DFT results

La2InSn (P4/mmm) / DFT-PBEsol / volume of the conventional unit cell (4 atoms) 116.3 Å³ / volume per atom 29.09 Å³